Computed values

DFT-r2SCAN predicts that Zr$_8$Ge$_7$WO$_{32}$ [I$\bar{4}$, no. 82] has a heat of formation of -2.8 eV/atom.

r2SCAN+rVV10 predicts that V$_3$GaO$_8$ [Cm, no. 8] has a heat of formation of -2.5 eV/atom.

DFT-r2SCAN predicts that ScMn6Sn6 [P6/mmm] has a heat of formation of -0.2 eV/atom.

r2SCAN+U predicts that CrMn$_2$SbO$_6$ [R3, no. 146] has a heat of formation of -2.0 eV/atom.